Computed values

formula  symmetry  system  method  avg. NN distance r_NN [Å]  slab thickness d between the centres of the outermost atoms [Å]  smallest interatomic separation [Å]
GaAl4As5  Cm  (010) surface, 8.0 Å film  r2SCAN  2.430  6.497  2.418